Simulation summary

Within BEEF-vdW, cubic Y<sub>6</sub>InBiCO (No. 216) is found to have a conventional cell volume of 921.5 Å³ and a number of formula units Z of 4.

Within Stillinger-Weber (force field), orthorhombic Zn<sub>3</sub>S<sub>2</sub>Se (No. 31) is found to have a unit-cell volume (Z = 2) of 250.5 Å³ and a volume per atom of 20.87 Å³.

cubic MgRuPtAl (No. 216) was studied in OFR2, where its conventional cell volume (16 atoms) equals 223.7 Å³.

Sr2CaNBi (P4/mmm) was studied in LDA, where its unit cell volume (Z = 1) equals 126.2 Å³ and its volume per atom equals 25.24 Å³.

Within PW91, trigonal Sr<sub>3</sub>Zn<sub>6</sub>SbAs<sub>5</sub> (No. 157) is found to have a unit cell volume (15 atoms) of 358.3 Å³.

tetragonal LaCu<sub>2</sub>GaGe (No. 107) was studied in r2SCAN+SOC, where its unit-cell volume equals 182.1 Å³ and its number of atoms in the cell equals 10.

triclinic Mg<sub>5</sub>ZnTe<sub>2</sub>SSe<sub>3</sub> (No. 1) was studied in OFR2, where its unit cell volume (Z = 1) equals 318.4 Å³.

MgH2 (Pnma) was studied in PET-OMAD-S (machine-learned potential), where its unit cell volume (Z = 4) equals 97.29 Å³.

Within r2SCAN, monoclinic NiNb<sub>2</sub>N<sub>4</sub> (No. 15) is found to have a conventional cell volume of 327.0 Å³ and a number of atoms in the cell of 28.

tetragonal Th<sub>2</sub>Se<sub>3</sub> (No. 115) was studied in r2SCAN, where its cell volume V equals 137.2 Å³, its number of formula units Z equals 1 and its volume per atom equals 27.44 Å³.

cubic Cs<sub>2</sub>LiLaH<sub>6</sub> (No. 225) was studied in r2SCAN, where its cell volume V (40 atoms) equals 776.4 Å³ and its volume per atom equals 19.41 Å³.

rhombohedral InGaSeTe (No. 160) was studied in PET-OMAD-S+D3(BJ) (machine-learned potential), where its unit-cell volume (hexagonal axes) equals 330.8 Å³ and its number of formula units Z equals 3.

Na3Li3TePo2 (Imm2) was studied in PBEsol, where its volume of the unit cell (Z = 2) equals 519.7 Å³.

Within PBEsol+D3(BJ), orthorhombic Na<sub>3</sub>Sr<sub>2</sub>CaAsSb<sub>2</sub> (No. 38) is found to have a volume of the unit cell (Z = 2) of 489.0 Å³ and a volume per atom of 27.17 Å³.

Within LDA, monoclinic Cu<sub>2</sub>HgTiSSe<sub>3</sub> (No. 8) is found to have a unit cell volume of 343.0 Å³ and a number of formula units Z of 2.

Within r2SCAN, Ba3Ir2B2 (I4/mcm) is found to have a volume of the conventional unit cell (Z = 4) of 754.3 Å³.